| crystal | symmetry | theory | cell volume V (hexagonal axes) [Å³] | number of atoms in the cell | volume per atom [Å³] |
|---|---|---|---|---|---|
| ZrNbMoC₂ | R3m, rhombohedral | LDA | 189.8 | 15 | 12.65 |